DFT results

According to r²SCAN, Zr2Zn2GaGe in P-6m2 has a resistivity times mean free path, ρλ (along c) of 10.16 10⁻¹⁶ Ω m². According to PBEsol, Sc3AgIn2 in P4/mmm has a resistivity times mean free path, ρλ (along c) of 15.58 10⁻¹⁶ Ω m². At the PBEsol level, tetragonal ZnAgIn in No. 129 shows a resistivity times mean free path, ρλ (along c) of 14.93 10⁻¹⁶ Ω m². At the PBEsol level, tetragonal Zr2PdH2 in No. 139 shows a resistivity times mean free path, ρλ (along c) of 10.03 10⁻¹⁶ Ω m². According to r²SCAN, hexagonal WCoGe in No. 186 has a resistivity times mean free path, ρλ (along c) of 8.826 10⁻¹⁶ Ω m². At the r²SCAN level, tetragonal CaTiPd2 in No. 123 (fixed CaTiNi2 cell) shows a resistivity times mean free path, ρλ (along c) of 13.14 10⁻¹⁶ Ω m². At the r²SCAN level, RhIn in P63/mmc (on the lattice of PdIn) shows a resistivity times mean free path, ρλ (along c) of 19.77 10⁻¹⁶ Ω m².